rock-salt strontium telluride by r2SCAN+rVV10 => mean on site force constant (Sr) 63 N/m, mean on site force constant (Te) 67 N/m
Sr2WMoO6 in P21/c by r2SCAN+U => mean on site force constant (Sr) 100 N/m, mean on site force constant (W) 554 N/m, mean on site force constant (Mo) 383 N/m, mean on site force constant (O) 196 N/m
CdZn3Se4 in P-43m by r2SCAN => mean on site force constant (Cd) 100 N/m, mean on site force constant (Zn) 92 N/m, mean on site force constant (Se) 132 N/m
TlNbOBr4 in No. 5 by r2SCAN+rVV10 => mean on site force constant (Tl) 25 N/m, mean on site force constant (Nb) 354 N/m, mean on site force constant (O) 236 N/m, mean on site force constant (Br) 72 N/m
K2CuP in No. 63 by r2SCAN+rVV10 => mean on site force constant (K) 32 N/m, mean on site force constant (Cu) 93 N/m, mean on site force constant (P) 114 N/m
IrSiS in No. 14 by r2SCAN => mean on site force constant (Ir) 330 N/m, mean on site force constant (Si) 256 N/m, mean on site force constant (S) 195 N/m
RbGdW2O8 in C2/c by r2SCAN => mean on site force constant (Rb) 53 N/m, mean on site force constant (Gd) 195 N/m, mean on site force constant (W) 817 N/m, mean on site force constant (O) 255 N/m
ordered MgTe0.75Se0.25 in No. 160 by r2SCAN+rVV10 => mean on site force constant (Mg) 85 N/m, mean on site force constant (Te) 99 N/m, mean on site force constant (Se) 90 N/m